MnPd2F6 (P42/mnm); r2SCAN+U; volume of the unit cell: 247.3 Å³; number of formula units Z: 2
mercuric chloride (Pnma, no. 62); PBE+D3; cell volume: 332.9 Å³; number of formula units Z: 4
PuBaCs₂O₆ (Fm3̄m, no. 225); DFT (r2SCAN); unit cell volume (40 atoms): 788.4 Å³
Co4GaSe8 (F-43m); DFT-PBEsol; volume of the unit cell: 991.7 Å³; number of atoms in the cell: 52; volume per atom: 19.07 Å³
Ni2AlBi (Pmn21); PET-OMat-S (machine-learned potential); unit cell volume: 127.5 Å³; number of atoms in the cell: 8
ZnMgS₂ (P4̄m2, no. 115); DFT (r2SCAN); unit cell volume: 84.11 Å³; number of atoms in the cell: 4
Bi₂Pb₃Te₆ (R3̄m, no. 166); rev-vdW-DF2; conventional cell volume (hexagonal axes): 1139 Å³; number of formula units Z: 3
φ-AgIn2 (I4/mcm); PET-MAD-S 1.6 (machine-learned potential); unit cell volume: 270.1 Å³; number of formula units Z: 4
AgLaKFrCl₆ (F4̄3m, no. 216); DFT (r2SCAN); cell volume (40 atoms): 1309 Å³; volume per atom: 32.74 Å³
Re₂Nb₄N (Fd3̄m, no. 227); DFT (r2SCAN); cell volume V: 1714 Å³; number of formula units Z: 16
Hf6Ta3Sn4C6 (P-3m1); DFT (LDA); volume of the conventional unit cell (Z = 1): 285.8 Å³
W₂TeI₂ (Cmcm, no. 63); optB86b-vdW; unit-cell volume (Z = 12): 1801 Å³
Cr₄MgS₈ (R3m, no. 160); MACE-MPA-0 (machine-learned potential) (remark: doubtful); volume of the conventional unit cell (hexagonal axes): 731.0 Å³; number of formula units Z: 3
Zn₄SSeTe₂ (R3m, no. 160); DFT-PBEsol; cell volume (hexagonal axes): 582.4 Å³; number of formula units Z: 3; volume per atom: 24.27 Å³
Lu(CH₃ON)₂(HCO₂)₃ (C2, no. 5); DFT (r2SCAN); unit cell volume: 479.0 Å³; number of atoms in the cell: 50
manganese (Fmmm, no. 69); MEAM (force field) (remark: doubtful); conventional cell volume (4 atoms): 49.87 Å³